Computed values

With r2SCAN shifted to the HSE06 gap, we obtain for YPb2SbO6 (space group Fm-3m, No. 225) a refractive index at long wavelengths of 2.28, an electronic permittivity of 5.22, a refractive index at 589 nm of 2.37, a Abbe number of 19, an onset of direct absorption at 1 per μm of 3.67 eV and a calculated onset above band gap of 0.06 eV.
Calculations on a substitutionally disordered alloy of Y4.5Sc1.5WO12 (space group R-3, No. 148) with DFT-HSE06 yield a calculated band gap with spin-orbit coupling of 4.57 eV.
With r2SCAN+rVV10, we obtain for SnCuBaSb (space group Cmcm, No. 63) a unscreened plasma energy of free electrons of 3.93 eV, a least unscreened plasma energy over polarisations of 1.88 eV, a lowest plasmon of 11.41 eV, a plasmonic quality −ε1/ε2 at 633 nm of 0.21, a sunlight absorbed by an opaque piece of 43 % and a daylight through a 10 nm film of 33 %.
Calculations on ThNa2Br2I4 (space group C2/m, No. 12) with DFT-PBEsol yield a lowest optical phonon at the zone centre (negative if imaginary) of 23.66 cm⁻¹, a mean electronic relative permittivity of 3.406 and a long-wavelength refractive index (mean over directions) of 1.846.
Calculations on CsPrZnTe3 (space group Cmcm) (at 300 K) with r2SCAN+rVV10 yield a frequency below which heat is carried in 100 nm grains (50%) of 34 cm-1 and a frequency below which heat is carried in 100 nm grains (90%) of 109 cm-1.
With DFT-r2SCAN, we obtain for Ag2Te2S (space group C2/m, No. 12) a lowest optical phonon at the zone centre (negative if imaginary) of 28.51 cm⁻¹.
With r2SCAN+rVV10, we obtain for C7H6Br2N4Zn (space group P2_1/c, No. 14) a bulk modulus of 16 GPa.
With DFT-r2SCAN, we obtain for Sr16UTa6TcO24N8 (space group P1) a density of 6.61 g/cm³, an energy above competing phases of 66 meV/atom and a cohesive energy of 6.16 eV/atom.
With DFT-r2SCAN, we obtain for a (10-10)-oriented Sn2Ag2YLa surface (space group P3m1, No. 156) (outermost layer Sn (out of AgSn), subsurface LaY) a work function of 4.35 eV.
With DFT-r2SCAN, we obtain for Zn4Mg4Ba5 (space group I4/m, No. 87) a field gradient Vzz (Mg) of -0.52 ×10²¹ V/m², a field gradient's asymmetry (Mg) of 0.77, a quadrupole coupling size (Mg) of 2.53 MHz, a highest NQR line (Mg) of 0.694 MHz, a field gradient Vzz (Zn) of 3.83 ×10²¹ V/m² and a field gradient's asymmetry (Zn) of 0.27.
With DFT-r2SCAN, we obtain for Mg5Tl2 (space group Ibam) an interband ε2 (0.5 eV) of 50, an interband ε2 (0.75 eV) of 29, an interband ε2 (1 eV) of 33, an interband ε2 (1.25 eV) of 54, an interband ε2 (1.5 eV) of 72 and an interband ε2 (2 eV) of 30.
With r2SCAN+U, we obtain for MnCu2O5 (space group C2/m, No. 12) a volume of 12.8 Å³/atom.
With MACE-MPA-0 (machine-learned potential), we obtain for NiCoLaAs2 (space group I-4m2, No. 119) (-1% [001] uniaxial strain) a lowest optical phonon at the zone centre (negative if imaginary) of 23.64 cm⁻¹.
With DFT-HSE06, we obtain for Cs2Hf(BO3)2 (space group R-3m) a calculated least direct gap of 5.71 eV, a calculated band gap with spin-orbit coupling of 5.71 eV and a calculated least direct gap with spin-orbit coupling of 5.71 eV.
With DFT-r2SCAN, we obtain for Ga4AgNi3La2 (space group P-4m2, No. 115) a field gradient Vzz (La) of 5.45 ×10²¹ V/m², a field gradient's asymmetry (La) of 0.12, a quadrupole coupling size (La) of 27.2 MHz, a highest NQR line (La) of 5.81 MHz, a field gradient Vzz (Ag) of 4.21 ×10²¹ V/m² and a field gradient's asymmetry (Ag) of 0.00.
With r2SCAN+rVV10 shifted to the HSE06 gap, we obtain for C16H14O2S (space group P-1, No. 2) a refractive index at long wavelengths of 2.01, an electronic permittivity of 4.04, a refractive index at 589 nm of 2.33, a birefringence at long wavelengths of 0.893, a birefringence at 589 nm of 1.516 and an onset of direct absorption at 1 per μm of 2.66 eV.
With r2SCAN + SOC, we obtain for PtNi2Co5 (space group Pmmn, No. 59) an orbital moments (spins along a, Ni) of 0.039 μB.
Calculations on ZrFr2S3 (space group Cmcm, No. 63) with DFT-HSE06 yield a calculated least direct gap of 2.76 eV, a calculated band gap with spin-orbit coupling of 2.76 eV and a calculated least direct gap with spin-orbit coupling of 2.76 eV.
With PBEsol+SOC, we obtain for Co4Ni (space group Immm) a net moment of 1.41 μB/atom.
Calculations on a (0 0 1)-oriented Mn3HgTe4 surface (space group P-4m2, No. 115) with r2SCAN+rVV10 yield a surface energy of 0.26 J/m2.
With DFT-HSE06, we obtain for Ni3Nb2 (space group C2/m, No. 12) a calculated band gap of 0.00 eV.
With r2SCAN+rVV10, we obtain for TiO2-SiO2-GeO2-La2O3 glass (15.5 mol% SiO2, 9.3 mol% GeO2 and 3.1 mol% La2O3, balance TiO2) (remark: a learned potential made the glass; this method failed its lab check; its conductivities tend to be low) a Allen-Feldman thermal conductivity at 300 K of 0.987 W/(m K) and a thermal diffusivity at 300 K of 0.415 mm²/s.
With r2SCAN + SOC, we obtain for Pt3RhNi2 (space group P4/mmm, No. 123) a magnetic hardness parameter of 3.83, a bound on the energy product of 63 kJ/m³ and a spin magnetisation of 0.56 T.
Calculations on CsCdPO4 (space group P21) with DFT-r2SCAN yield a bulk modulus of 31 GPa.